Simulation summary

- ordered NbS1.75Se0.25 (space group Cm, no. 8): r2SCAN+D3(BJ) mean Nb-site bond distance (CN = 6) 2.489 Å